Computed values

## Ba2La2NiW2O12 (space group R-3m, rhombohedral)
r2SCAN+U results
width of the fully spin-polarized energy window below the VBM: 0.40 eV
E_CBM(opposite spin) − E_CBM: 0.01 eV

## Rb3K3NiBr8 (space group R-3m)
r2SCAN+U+rVV10 results
width of the fully spin-polarized energy window below the VBM: 0.12 eV
E_CBM(opposite spin) − E_CBM: 1.13 eV

## K3Tl3MnBr8 (space group R-3m, rhombohedral)
r2SCAN+U+rVV10 results
width of the fully spin-polarized energy window below the VBM: 0.02 eV
E_CBM(opposite spin) − E_CBM: 0.02 eV

## K4YNp3O12 (space group C2/m, monoclinic)
r2SCAN+U results
width of the fully spin-polarized energy window below the VBM: 1.07 eV
E_CBM(opposite spin) − E_CBM: 0.05 eV